fluorite AmO$_{2}$
functional: r2SCAN
plasma frequency: 3.10 eV
rms Fermi velocity: 2.62 ×10⁵ m/s
resistivity times mean free path: 13.5 ×10⁻¹⁶ Ω m²
spin polarisation of current: 100 %

Y6BiAs3S2 (C2/m)
functional: r2SCAN
mean Bader basin volume (Y): 15.9 Å³
mean Bader basin volume (Bi): 39.7 Å³
mean Bader basin volume (As): 33.6 Å³
mean Bader basin volume (S): 30.3 Å³

Ba$_{6}$HgTe$_{3}$I$_{2}$ (No. 12)
functional: r²SCAN+rVV10
states at the Fermi level per eV per atom of its element (Ba 5d): 0.63
states at the Fermi level per eV per atom of its element (Hg 5d): 0.015
states at the Fermi level per eV per atom of its element (Te 5s): 0.003
states at the Fermi level per eV per atom of its element (Te 5p): 0.025
states at the Fermi level per eV per atom of its element (I 5p): 0.020

RbAgSe$_{4}$ (No. 19)
functional: r²SCAN+rVV10
isochoric specific heat at 298 K: 0.284 J/(g K)

Ac$_{2}$TeSe (No. 123)
functional: r²SCAN+rVV10
largest atomic moment: 0.27 μB
magnetisation: 0.13 T
size of the spin polarisation at Fermi level: 2 %
lead of parallel spins over the best other order: 6 meV per magnetic atom

scheelite-type LaAsO$_{4}$, $\mathrm{V_{As}}$ center
functional: r²SCAN with HSE06 band edges
remark: further charges may be stable
transition level above valence band (0/-2): 2.96 eV
transition level below conduction band (0/-2): 3.32 eV
transition level above valence band (-2/-5): 3.32 eV
transition level below conduction band (-2/-5): 2.96 eV

Zr$_{2}$VS$_{4}$Te$_{2}$ (No. 8), ultrathin sheet, 2-layer stack
functional: rVV10
cleavage energy: 0.35 J/m²

Si2S (Cmcm), at 2 GPa
functional: r²SCAN+rVV10
volume: 20.2 Å³ per atom

BaSb$_{2}$O$_{6}$ (No. 162)
functional: r2SCAN
rms displacement along one axis at 0 K (Ba): 0.039 Å
rms displacement along one axis at 0 K (Sb): 0.031 Å
rms displacement along one axis at 0 K (O): 0.056 Å

AsSe (No. 14), carriers: electrons
functional: HSE06
electron mass in HSE06, in the lightest direction: 0.20 mₑ
electron mass in HSE06, in the heaviest direction: 0.69 mₑ
assured density-of-states mass of the electrons in HSE06: 0.67 mₑ
complexity factor of the electrons in HSE06: 2.5
assured complexity factor of the electrons in HSE06: 2.5
least vertical distance from the electrons' band to the next, near its edge, in HSE06: 0.71 eV

InGeSe$_{3}$ (No. 162), mobile holes (h⁺)
functional: r²SCAN + spin-orbit coupling
remark: The undoped crystal's own electrons and holes change the coefficient by 10 μV/K or more up to 10¹⁸ per cm³ at 900 K, and the second set's often at heavier doping and lower temperature too. Those values hang on the gap, and on giving electrons and holes the same relaxation time. r2SCAN usually makes a gap too narrow. HSE06 gives these bands a gap of 1.38 eV
Seebeck coefficient at 600 K (doping 1e+18 per cm³): 683 μV/K
Seebeck coefficient at 600 K (doping 1e+19 per cm³): 484 μV/K
Seebeck coefficient at 600 K (doping 1e+20 per cm³): 287 μV/K
Seebeck coefficient at 600 K (doping 1e+21 per cm³): 107 μV/K

LaCu$_{4}$In (No. 216)
functional: PET-OMat-S (machine-learned potential)
remark: without LO-TO splitting
highest zone-center phonon: 214 cm⁻¹

W$_{2}$Pd$_{2}$AgAu (No. 74)
functional: EAM (force field)
volume: 16.6 Å³ per atom

MgSb$_{4}$O$_{8}$ (No. 2)
functional: PBEsol
formation energy: -1.50 eV per atom

K2Zn(SeO4)2·6H2O (P21/c)
functional: r²SCAN shifted to the HSE06 gap
onset of direct absorption at 1 per μm: 6.93 eV
computed onset above band gap: 0.87 eV
onset of direct absorption at 10 per μm: 7.39 eV
direct absorption at 589 nm: 0.00 per μm
efficiency of an ideal solar cell 0.5 μm thick by direct absorption: 0.0 %

LaNi$_{2}$Ag$_{3}$ (No. 191)
functional: r2SCAN
permittivity at 633 nm (ε1): -8.8
permittivity at 633 nm (ε2): 18